Calculations on cubic FeRh(100)/cubic GaN(100) with r2SCAN+rVV10 (remark: this method failed a lab check: work of separation) yield a work of separation of 4.41 J m-2.

With SCAN, we obtain for Ni2PdSn [I4/mmm] (on the lattice of Ni2AuSn) a DOS within ~0.4 eV of EF of 0.790 states/eV per atom.

With DFT-HSE06, we obtain for TaNbW2 [F-43m] a DOS within ~0.4 eV of EF of 0.629 states/eV per atom, an isotropic shear modulus μ (Hill approximation) of 62.19 GPa, an isotropic Young's modulus in the Voigt–Reuss–Hill (VRH) scheme of 172.8 GPa, an elastic tensor component C11 of 389.6 GPa, an elastic tensor component C12 of 194.2 GPa and an elastic tensor component C44 of 45.59 GPa.

With DFT-r2SCAN, we obtain for SnTi3O8 [P-4m2] a formation energy per atom of -2.9 eV/atom.

Calculations on MgZnS2 [Pna21] with DFT-r2SCAN yield a static εr of 7.

Calculations on CsAs2S4 [P-1] with r2SCAN+rVV10 yield a shortest S–S distance of 2.10 Å, an As–S nearest-neighbor distance of 2.23 Å and a Cs–S nearest-neighbor distance of 3.39 Å.

Calculations on Ti5Al11 [P4mm] with DFT-r2SCAN yield an optical dielectric constant (real part, 633 nm) of 2.7 and an imaginary dielectric function ε2(633 nm) of 24.

Calculations on NaCeP4O12 [P21/c] with DFT-HSE06 yield a maximum absolute local magnetic moment on Ce (atomic-sphere integration) of 0.95 μB.

Calculations on monolayer ZrSe2 on NiSi2(111) with r2SCAN+rVV10 yield an energy per unit area to separate the interface into unrelaxed slabs of 0.709 J m-2, a sheet-to-surface distance of 2.55 Å and a WF of the contact of 4.74 eV.

Calculations on Zr2GeP3 [P-4m2] (same cell size and shape as Zr2GeAs3) with rSCAN yield a DOS within ~0.2 eV of EF of 0.336 states/eV per atom.

Calculations on Sc3Pt2Ag3 [P31m] with MS1 yield a DOS within ~0.4 eV of EF of 0.551 states/eV per atom.

Calculations on ZrMgY2O [P4/mmm] with DFT-r2SCAN yield a density of states at the Fermi energy of 0.60 per eV per atom.

Calculations on UNI [P4/nmm] with HSE06+D3(BJ) yield a maximum spin magnetic moment on a single atom of 1.621 μB.

With DFT-r2SCAN, we obtain for VNp2Na3N6 [C2/m] a Np 6d orbital occupancy per atom of 1.8, a Np 6d-band center vs. VBM (occupied states) of -3.94 eV, a Np 5f orbital occupancy per atom of 3.7, a Np 5f-band center vs. VBM (occupied states) of -1.85 eV, a V 3d orbital occupancy per atom of 3.2 and a V 3d-band center vs. VBM (occupied states) of -2.36 eV.

With DFT-r2SCAN, we obtain for GaLi5Ge2O8 [P2_1] a m* of holes at 4° from the normal to (001) of 10 m0, a m*h,b of 11 m0 and a hole effective mass at 4 degrees from the crystallographic a direction of 15 m0.

Calculations on SnBeP2 [I-42d] with DFT-r2SCAN yield a mean sound velocity (Debye average) of 4.10 km/s, a fastest elastic wave speed in any crystal direction of 6.54 km/s, a minimum acoustic velocity v_min over all propagation directions of 3.17 km/s, a characteristic acoustic impedance of the polycrystalline material of 24.6 MRayl and an amorphous limit of the lattice thermal conductivity at 300 K from the Cahill model of 0.91 W m-1 K-1.

Calculations on UZnBa2O6 [Fm-3m] with DFT-r2SCAN yield a formation energy per atom of -3.0 eV/atom.

Calculations on C18H12Cl2N2O [P-1] with r2SCAN+rVV10 shifted to the HSE06 gap yield a threshold energy for direct absorption of 1 per micrometer of 3.15 eV, a calculated absorption threshold measured from the band-gap energy of 0.06 eV, a threshold energy for direct absorption of 10 per micrometer of 3.17 eV, an absorption coefficient at 589 nm from direct transitions of 0.00 per μm and a theoretical maximum power conversion efficiency of a 0.5 μm thick solar cell from direct absorption of 3.1 %.

Calculations on UTlKCl6 [P-31c] with r2SCAN+U yield a me* in the ab plane of 47 m0 and an electron effective mass me* along the c direction of 25 m0.

Calculations on K2BaCuN6O12 [Fmmm] with r2SCAN shifted to the HSE06 gap yield a zero-frequency electronic refractive index of 1.66, a clamped-ion dielectric permittivity ε(∞) of 2.76, a refractive index n (λ = 589 nm) of 1.70, a long-wavelength Δn of 0.071, a birefringence Δn at 589 nm of 0.086 and a threshold energy for direct absorption of 1 per micrometer of 2.77 eV.

Calculations on Ga3LaCaO7 [P2_1] with DFT-r2SCAN yield a Ga 4p orbital occupancy per atom of 0.8, a Ga 4p-band center vs. VBM (occupied states) of -2.88 eV, an O 2p orbital occupancy per atom of 5.0 and an O 2p-band center vs. VBM (occupied states) of -1.71 eV.

With r2SCAN + spin-orbit coupling, we obtain for MnFe2Ge [F-43m] a manganese orbital moment m_orb for S ∥ a of 0.013 μB.

With DFT-r2SCAN, we obtain for RuRaTeO6 [P312] an energy separation to the next valence band of the same spin of 0.62 eV.

Calculations on PuSrRbBr6 [P-31c] with r2SCAN+rVV10 yield an E_hull of 55 meV atom⁻¹, a cohesive energy of the solid of 3.79 eV/atom, a calculated density of 4.16 g/cc and a formation energy with SOC of -2.069 eV/atom.